DFT results

MnPdP (space group P$\bar{6}$2m) by r2SCAN → density of electronic states at ε$_{F}$ 0.41 per eV per atom
Nb$_{2}$VMn$_{3}$ (space group P6$_{3}$/mmc) by r2SCAN → theoretical band-gap energy 0.00 eV
MnAs$_{2}$F$_{12}$ (space group P$\bar{1}$), isolated sheet, 1L by r2SCAN+rVV10 → magnetic moment per atom 0.33 μ_B/atom
TlIn$_{2}$Br$_{4}$ (space group C2/m) by r2SCAN+rVV10 → hull distance 89 meV per atom, cohesive energy 2.74 eV per atom, density 4.99 g cm⁻³, spin-orbit-corrected formation energy per atom -0.776 eV per atom
Mg3Ir3Cu2B (space group P-62m) by r2SCAN → L* 75, redness (a*) 0.00, CIE b* 2, C*$_{ab}$ 2
MgCoPd$_{6}$ (space group P4/mmm) by r2SCAN+SOC → MAE density 0.65 MJ/m³, E$_{MCA}$ 0.48 meV per magnetic atom, magnetic hardness parameter √(K/(μ₀M_s²)) 2.74, theoretical limit of the magnetic energy product (BH)_max 22 kJ/m³, total spin magnetisation (μ₀M_spin) 0.33 T
ZrTeO$_{5}$ (space group C2/c), temperature: 300 K by r2SCAN → frequency ω at which the normalized cumulative κ$_{L}$ of 100 nm grains reaches 50% 114 cm^-1, frequency ω at which the normalized cumulative κ$_{L}$ of 100 nm grains reaches 90% 255 cm^-1
Mg$_{14}$CoVO$_{16}$ (space group P4/mmm) by r2SCAN+U → absolute value of the nuclear quadrupole coupling constant of vanadium 1.11 MHz, highest-frequency V NQR line 0.237 MHz
zirconium titanate (ZrTiO$_{4}$) (space group P2$_{1}$2$_{1}$2) by r2SCAN → conduction-band Fröhlich electron–phonon coupling constant 4.58, electron-polaron binding energy E$_{b}$ 407 meV, polaron-renormalized electron effective mass 18 m0, average LO phonon energy 83 meV
CaCuAl$_{4}$ (space group Cmcm) by r2SCAN → shortest Cu–Al bond length 2.40 angstrom, distance between nearest aluminum atoms 2.64 angstrom, shortest Ca–Al bond length 2.98 angstrom
Mg4CdFe3P16O48 (space group P-1) by r2SCAN+U → shear modulus 41 GPa, modulus of elasticity 102 GPa
crystalline Mo$_{3}$WN$_{4}$ on top of a-HfO$_{2}$ by r2SCAN (remark: a learned potential made the glass) → work function of the metal surface exposed by separating the interface 4.866 eV, unrelaxed interfacial separation energy per unit area 2.359 J/m^2
Au2Ti4N3 (space group P-3m1) by r2SCAN → mean atomic volume 12.1 Å³/atom
K$_{2}$CoP$_{4}$O$_{12}$ (space group Cc) by r2SCAN+U → zz component of the Co electric-field-gradient tensor in its principal axis system 9.42 ×10²¹ V/m², η of the EFG at Co 0.17, absolute value of the nuclear quadrupole coupling constant of cobalt 95.6 MHz, highest-frequency Co NQR line 20.4 MHz
Y$_{0.875}$Gd$_{0.125}$NbO$_{4}$ (space group C2/c), substitutionally disordered alloy by r2SCAN → ΔH$_{mix}$ 0.3 meV per atom, Ω (regular solution model) 0.017 eV per shared site, density 5.70 g cm⁻³, relative volume deviation from Vegard's law 0.0 %
NaBr·2H2O (space group P21/c) by r2SCAN+rVV10 → elastic constant C$_{44}$ 8.7 GPa, elastic constant C$_{55}$ 5.6 GPa, elastic constant C$_{66}$ 5.7 GPa, elastic constant C$_{15}$ 1.7 GPa, elastic constant C$_{25}$ 2.9 GPa, elastic constant C$_{35}$ -1.8 GPa
Sr$_{2}$NCl$_{3}$ (space group C2/m) by r2SCAN+rVV10 → hole effective mass m$_{h}$* at 8° from [001] 2.1 m0, m$_{h}$* (8° from a*) 7.5 m0, hole effective mass along the b axis 9.7 m0
dititanium oxide (Ti$_{2}$O) (space group Pnnm), in the Zr$_{2}$O lattice by PBEsol+DMFT → long-time d-shell moment in the paramagnet (maximum over sites) 0.151 μ_B, largest unscreened (instantaneous) d-shell local moment 1.625 μ_B, ratio of the quasiparticle effective mass to the band mass 1.337
SnPbCd$_{2}$SeTe$_{3}$ (space group Pm) by r2SCAN → CBM effective mass 0.15 m0
amorphous Zr2Al2O7, C on Al's site by HSE06 (remark: this method missed its lab check; a learned potential made the glass) → standard deviation over sites of the vertical charge transition level above the VBM, charge 0 to +1 0.70 eV
Li$_{5}$Cu (space group P4/mmm) by r2SCAN → lowest zone-center optical phonon frequency (negative if imaginary) 68.08 cm^-1
largely disordered AlHf on top of a-HfO$_{2}$, interfacial oxygen 4.5 nm⁻² by r2SCAN (remark: a learned potential made the glass) → work function of the metal surface exposed by separating the interface 3.884 eV
AuIrO$_{4}$ (space group P2$_{1}$/c) by r2SCAN (remark: the magnetic order is undecided) → magnetic moment per atom 0.09 μ_B/atom
K$_{3}$Zn$_{2}$HF$_{6}$ (space group I4/mmm) by r2SCAN shifted to the HSE06 gap → absorption threshold for vertical transitions at α = 1 μm⁻¹ 6.45 eV, theoretical E$_{onset}$ − E$_{g}$ 1.33 eV, absorption threshold for vertical transitions at α = 10 μm⁻¹ 6.55 eV, linear absorption coefficient (direct transitions, 589 nm) 0.00 per μm, photovoltaic efficiency limit of a 0.5 μm film from direct optical transitions 0.0 %